Calculated properties

HSE06 predicts that Ge4 N4 O1 S1 (Cm) has a mean distance from Ge to its 3 nearest neighbours of 1.820 Å.